Calculated properties

compound & symmetry & case & functional & remark & result \\
\hline
orthorhombic Ag3NbSe2S2 & Cmm2 & conduction electrons & r²SCAN + SOC & - & absolute Seebeck coefficient S(T = 900 K) at doping level N = 1e+18 cm⁻³ -747 μV/K; absolute Seebeck coefficient S(T = 900 K) at doping level N = 1e+19 cm⁻³ -549 μV/K; absolute Seebeck coefficient S(T = 900 K) at doping level N = 1e+20 cm⁻³ -351 μV/K; absolute Seebeck coefficient S(T = 900 K) at doping level N = 1e+21 cm⁻³ -156 μV/K \\
tetragonal In2SnSe & I-42d & conduction electrons & r²SCAN + SOC & The undoped crystal's own electrons and holes change the coefficient by 10 μV/K or more up to 10¹⁸ per cm³ at 300 K, up to 10¹⁸ at 600 K and up to 10¹⁹ at 900 K, and the second set's often at heavier doping and lower temperature too. Those values hang on the gap, and on giving electrons and holes the same relaxation time. r2SCAN can close a real gap & absolute Seebeck coefficient S(T = 900 K) at doping level N = 1e+18 cm⁻³ -68 μV/K; absolute Seebeck coefficient S(T = 900 K) at doping level N = 1e+19 cm⁻³ -80 μV/K \\
NaLi3(NH2)4 & I-4 & electrons & HSE06 + SOC & - & absolute Seebeck coefficient S(T = 900 K) at doping level N = 1e+18 cm⁻³ -563 μV/K; absolute Seebeck coefficient S(T = 900 K) at doping level N = 1e+19 cm⁻³ -366 μV/K; absolute Seebeck coefficient S(T = 900 K) at doping level N = 1e+20 cm⁻³ -180 μV/K \\
Sn2SiS4 & P21/c & holes & r²SCAN + SOC & - & absolute Seebeck coefficient S(T = 900 K) at doping level N = 1e+18 cm⁻³ 742 μV/K; absolute Seebeck coefficient S(T = 900 K) at doping level N = 1e+19 cm⁻³ 544 μV/K; absolute Seebeck coefficient S(T = 900 K) at doping level N = 1e+20 cm⁻³ 346 μV/K; absolute Seebeck coefficient S(T = 900 K) at doping level N = 1e+21 cm⁻³ 151 μV/K \\
tetragonal AgAlGeTe4 & I-4 & conduction electrons & r²SCAN + SOC & The undoped crystal's own electrons and holes change the coefficient by 10 μV/K or more up to 10¹⁸ per cm³ at 600 K and up to 10¹⁹ at 900 K, and the second set's often at heavier doping and lower temperature too. Those values hang on the gap, and on giving electrons and holes the same relaxation time. r2SCAN usually makes a gap too narrow. HSE06 gives these bands a gap of 0.88 eV & absolute Seebeck coefficient S(T = 900 K) at doping level N = 1e+18 cm⁻³ -121 μV/K; absolute Seebeck coefficient S(T = 900 K) at doping level N = 1e+19 cm⁻³ -304 μV/K; absolute Seebeck coefficient S(T = 900 K) at doping level N = 1e+20 cm⁻³ -165 μV/K; absolute Seebeck coefficient S(T = 900 K) at doping level N = 1e+21 cm⁻³ -82 μV/K \\
AgCoS2 & R-3m & holes & r²SCAN + SOC & The undoped crystal's own electrons and holes change the coefficient by 10 μV/K or more up to 10¹⁹ per cm³ at 600 K and up to 10²⁰ at 900 K, and the second set's often at heavier doping and lower temperature too. Those values, of which some even have their sign reversed, hang on the gap, and on giving electrons and holes the same relaxation time. r2SCAN usually makes a gap too narrow. HSE06 gives these bands a gap of 1.23 eV & absolute Seebeck coefficient S(T = 900 K) at doping level N = 1e+18 cm⁻³ -298 μV/K; absolute Seebeck coefficient S(T = 900 K) at doping level N = 1e+19 cm⁻³ -154 μV/K; absolute Seebeck coefficient S(T = 900 K) at doping level N = 1e+20 cm⁻³ 332 μV/K; absolute Seebeck coefficient S(T = 900 K) at doping level N = 1e+21 cm⁻³ 191 μV/K \\
orthorhombic Ca5Ga6O14 & Cmc2_1 & valence-band holes & r²SCAN + SOC & The holes are so heavy that they may hop rather than move in bands, which the calculation assumes & absolute Seebeck coefficient S(T = 900 K) at doping level N = 1e+18 cm⁻³ 818 μV/K; absolute Seebeck coefficient S(T = 900 K) at doping level N = 1e+19 cm⁻³ 619 μV/K; absolute Seebeck coefficient S(T = 900 K) at doping level N = 1e+20 cm⁻³ 421 μV/K; absolute Seebeck coefficient S(T = 900 K) at doping level N = 1e+21 cm⁻³ 222 μV/K \\
tetragonal Y4Si2O7S3 & I4_1/amd & conduction electrons & HSE06 & - & absolute Seebeck coefficient S(T = 900 K) at doping level N = 1e+18 cm⁻³ -644 μV/K; absolute Seebeck coefficient S(T = 900 K) at doping level N = 1e+19 cm⁻³ -446 μV/K; absolute Seebeck coefficient S(T = 900 K) at doping level N = 1e+20 cm⁻³ -247 μV/K; absolute Seebeck coefficient S(T = 900 K) at doping level N = 1e+21 cm⁻³ -49 μV/K \\
In2TiO5 & Pnma & holes & r²SCAN + SOC & The holes are so heavy that they may hop rather than move in bands, which the calculation assumes & absolute Seebeck coefficient S(T = 900 K) at doping level N = 1e+18 cm⁻³ 904 μV/K; absolute Seebeck coefficient S(T = 900 K) at doping level N = 1e+19 cm⁻³ 706 μV/K; absolute Seebeck coefficient S(T = 900 K) at doping level N = 1e+20 cm⁻³ 508 μV/K; absolute Seebeck coefficient S(T = 900 K) at doping level N = 1e+21 cm⁻³ 310 μV/K \\
cubic Cs2NaTbCl6 & Fm-3m & conduction electrons & r²SCAN + SOC & - & absolute Seebeck coefficient S(T = 900 K) at doping level N = 1e+18 cm⁻³ -774 μV/K; absolute Seebeck coefficient S(T = 900 K) at doping level N = 1e+19 cm⁻³ -576 μV/K; absolute Seebeck coefficient S(T = 900 K) at doping level N = 1e+20 cm⁻³ -379 μV/K; absolute Seebeck coefficient S(T = 900 K) at doping level N = 1e+21 cm⁻³ -188 μV/K \\
ScNbSi2O8 & I-4m2 & electrons & r²SCAN + SOC & - & absolute Seebeck coefficient S(T = 900 K) at doping level N = 1e+18 cm⁻³ -814 μV/K; absolute Seebeck coefficient S(T = 900 K) at doping level N = 1e+19 cm⁻³ -615 μV/K; absolute Seebeck coefficient S(T = 900 K) at doping level N = 1e+20 cm⁻³ -417 μV/K; absolute Seebeck coefficient S(T = 900 K) at doping level N = 1e+21 cm⁻³ -218 μV/K \\
tetragonal AgGa5Se4S4 & P-42m & valence-band holes & HSE06 + SOC & - & absolute Seebeck coefficient S(T = 900 K) at doping level N = 1e+18 cm⁻³ 716 μV/K; absolute Seebeck coefficient S(T = 900 K) at doping level N = 1e+19 cm⁻³ 518 μV/K; absolute Seebeck coefficient S(T = 900 K) at doping level N = 1e+20 cm⁻³ 320 μV/K; absolute Seebeck coefficient S(T = 900 K) at doping level N = 1e+21 cm⁻³ 128 μV/K \\
tetragonal Cu9SbAs2S12 & I-42m & conduction electrons & HSE06 + SOC & - & absolute Seebeck coefficient S(T = 900 K) at doping level N = 1e+18 cm⁻³ -64 μV/K; absolute Seebeck coefficient S(T = 900 K) at doping level N = 1e+19 cm⁻³ -328 μV/K; absolute Seebeck coefficient S(T = 900 K) at doping level N = 1e+20 cm⁻³ -231 μV/K; absolute Seebeck coefficient S(T = 900 K) at doping level N = 1e+21 cm⁻³ -92 μV/K \\
tetragonal tungsten(VI) oxide & P-42_1m & conduction electrons & HSE06 + SOC & - & absolute Seebeck coefficient S(T = 900 K) at doping level N = 1e+18 cm⁻³ -628 μV/K; absolute Seebeck coefficient S(T = 900 K) at doping level N = 1e+19 cm⁻³ -430 μV/K; absolute Seebeck coefficient S(T = 900 K) at doping level N = 1e+20 cm⁻³ -234 μV/K; absolute Seebeck coefficient S(T = 900 K) at doping level N = 1e+21 cm⁻³ -65 μV/K \\
tetragonal Bi2PdO4 & P4/ncc & conduction electrons & r²SCAN + SOC & The undoped crystal's own electrons and holes change the coefficient by 10 μV/K or more up to 10¹⁹ per cm³ at 300 K, up to 10²⁰ at 600 K and up to 10²⁰ at 900 K, and the second set's often at heavier doping and lower temperature too. Those values, of which some even have their sign reversed, hang on the gap, and on giving electrons and holes the same relaxation time. r2SCAN usually makes a gap too narrow. HSE06 gives these bands a gap of 1.43 eV & absolute Seebeck coefficient S(T = 900 K) at doping level N = 1e+18 cm⁻³ 7 μV/K; absolute Seebeck coefficient S(T = 900 K) at doping level N = 1e+19 cm⁻³ -6 μV/K; absolute Seebeck coefficient S(T = 900 K) at doping level N = 1e+20 cm⁻³ -108 μV/K; absolute Seebeck coefficient S(T = 900 K) at doping level N = 1e+21 cm⁻³ -96 μV/K \\
NH4CsF2 & Pnma & holes & r²SCAN + SOC & The holes are so heavy that they may hop rather than move in bands, which the calculation assumes & absolute Seebeck coefficient S(T = 900 K) at doping level N = 1e+18 cm⁻³ 887 μV/K; absolute Seebeck coefficient S(T = 900 K) at doping level N = 1e+19 cm⁻³ 688 μV/K; absolute Seebeck coefficient S(T = 900 K) at doping level N = 1e+20 cm⁻³ 490 μV/K; absolute Seebeck coefficient S(T = 900 K) at doping level N = 1e+21 cm⁻³ 294 μV/K \\